With PET-OMat, harmonic, on a structure that the potential relaxed and DFT didn't, we obtain for TaCo₂As₃ (space group P6̄m2, hexagonal) an upper-to-lower edge frequency ratio of the lowest phonon band gap (machine-learning potential, 1 if no gap) of 1, a zero-point energy from a machine-learned potential of 30.2 meV atom⁻¹ and a vibrational entropy at 298 K by a learned potential of 204.0 J/(mol K).
With a learned potential, harmonic, on a structure that the potential relaxed and DFT didn't, we obtain for Ti2GaSi3 (space group Amm2) an upper-to-lower edge frequency ratio of the lowest phonon band gap (machine-learning potential, 1 if no gap) of 1, a zero-point energy from a machine-learned potential of 48.1 meV atom⁻¹ and a vibrational entropy at 298 K by a learned potential of 137.4 J/(mol K).
Calculations on ZnBe₂Si₃N₆ (space group Cm, monoclinic) with a learned potential, harmonic, on a structure that the potential relaxed and DFT didn't yield an upper-to-lower edge frequency ratio of the lowest phonon band gap (machine-learning potential, 1 if no gap) of 1.06, a zero-point energy from a machine-learned potential of 108.9 meV atom⁻¹ and a vibrational entropy at 298 K by a learned potential of 112 J/(mol K).
With PET-MAD, harmonic, on a structure that the potential relaxed and DFT didn't, we obtain for AlSnO2 (space group P1) an upper-to-lower edge frequency ratio of the lowest phonon band gap (machine-learning potential, 1 if no gap) of 1, a zero-point energy from a machine-learned potential of 70.1 meV atom⁻¹ and a vibrational entropy at 298 K by a learned potential of 81.2 J/(mol K).
With PET-MAD, harmonic, on a structure that the potential relaxed and DFT didn't, we obtain for Sr₃ScInSb₄ (space group Pmn2₁, orthorhombic) an upper-to-lower edge frequency ratio of the lowest phonon band gap (machine-learning potential, 1 if no gap) of 1.17, a zero-point energy from a machine-learned potential of 21.0 meV atom⁻¹ and a vibrational entropy at 298 K by a learned potential of 389.7 J/(mol K).
Calculations on La3GaO (space group Pm-3m) with a learned potential, harmonic, on a structure that the potential relaxed and DFT didn't yield an upper-to-lower edge frequency ratio of the lowest phonon band gap (machine-learning potential, 1 if no gap) of 1.8, a zero-point energy from a machine-learned potential of 27.9 meV atom⁻¹ and a vibrational entropy at 298 K by a learned potential of 199.0 J/(mol K).
Calculations on YFeSc₂O₆ (space group Pna2₁, orthorhombic) with PET-OMat, harmonic, on a structure that the potential relaxed and DFT didn't yield an upper-to-lower edge frequency ratio of the lowest phonon band gap (machine-learning potential, 1 if no gap) of 1, a zero-point energy from a machine-learned potential of 62.5 meV atom⁻¹ and a vibrational entropy at 298 K by a learned potential of 198 J/(mol K).
Calculations on Bi₂CoSnO₆ (space group C2/c, monoclinic) with PET-OMat, harmonic, on a structure that the potential relaxed and DFT didn't yield an upper-to-lower edge frequency ratio of the lowest phonon band gap (machine-learning potential, 1 if no gap) of 1, a zero-point energy from a machine-learned potential of 51.6 meV atom⁻¹ and a vibrational entropy at 298 K by a learned potential of 259 J/(mol K).
With a learned potential, harmonic, on a structure that the potential relaxed and DFT didn't, we obtain for Al₂₃SnB₈N₃₂ (space group P1, triclinic) an upper-to-lower edge frequency ratio of the lowest phonon band gap (machine-learning potential, 1 if no gap) of 1.04, a zero-point energy from a machine-learned potential of 106.7 meV atom⁻¹ and a vibrational entropy at 298 K by a learned potential of 621 J/(mol K).
With PET-MAD, harmonic, on a structure that the potential relaxed and DFT didn't, we obtain for GeTeSe (space group P2₁/c, monoclinic) an upper-to-lower edge frequency ratio of the lowest phonon band gap (machine-learning potential, 1 if no gap) of 1.17, a zero-point energy from a machine-learned potential of 26.1 meV atom⁻¹ and a vibrational entropy at 298 K by a learned potential of 125.1 J/(mol K).
With PET-MAD, harmonic, on a structure that the potential relaxed and DFT didn't, we obtain for YSi₂N₃ (space group Pnna, orthorhombic) an upper-to-lower edge frequency ratio of the lowest phonon band gap (machine-learning potential, 1 if no gap) of 1.09, a zero-point energy from a machine-learned potential of 86.1 meV atom⁻¹ and a vibrational entropy at 298 K by a learned potential of 94.2 J/(mol K).
With PET-MAD, harmonic, on a structure that the potential relaxed and DFT didn't, we obtain for ZrMoO₅ (space group P1̄, triclinic) an upper-to-lower edge frequency ratio of the lowest phonon band gap (machine-learning potential, 1 if no gap) of 1, a zero-point energy from a machine-learned potential of 70.4 meV atom⁻¹ and a vibrational entropy at 298 K by a learned potential of 132.3 J/(mol K).
Calculations on Ho2O2(CN2) (space group P-3m1) with a learned potential, harmonic, on a structure that the potential relaxed and DFT didn't yield an upper-to-lower edge frequency ratio of the lowest phonon band gap (machine-learning potential, 1 if no gap) of 1.14, a zero-point energy from a machine-learned potential of 83.7 meV atom⁻¹ and a vibrational entropy at 298 K by a learned potential of 138.6 J/(mol K).
With a learned potential, harmonic, on a structure that the potential relaxed and DFT didn't, we obtain for Ca₂Mn₃O₈ (space group C2/m, monoclinic) an upper-to-lower edge frequency ratio of the lowest phonon band gap (machine-learning potential, 1 if no gap) of 1, a zero-point energy from a machine-learned potential of 74.5 meV atom⁻¹ and a vibrational entropy at 298 K by a learned potential of 199 J/(mol K).
Calculations on GeNb₂O₇ (space group Pnma, orthorhombic) with PET-MAD, harmonic, on a structure that the potential relaxed and DFT didn't yield an upper-to-lower edge frequency ratio of the lowest phonon band gap (machine-learning potential, 1 if no gap) of 1.02, a zero-point energy from a machine-learned potential of 71.7 meV atom⁻¹ and a vibrational entropy at 298 K by a learned potential of 186 J/(mol K).
Calculations on NbPt₃Si (space group P4/nmm, tetragonal) with PET-MAD, harmonic, on a structure that the potential relaxed and DFT didn't yield an upper-to-lower edge frequency ratio of the lowest phonon band gap (machine-learning potential, 1 if no gap) of 1.19, a zero-point energy from a machine-learned potential of 31.6 meV atom⁻¹ and a vibrational entropy at 298 K by a learned potential of 170.5 J/(mol K).